DFT results

* RhIr3ZnB3 (Pmmm): r²SCAN D(EF) with spin-orbit interaction 0.31 per eV per atom, cohesive energy Ec including the spin-orbit interaction 5.87 eV atom⁻¹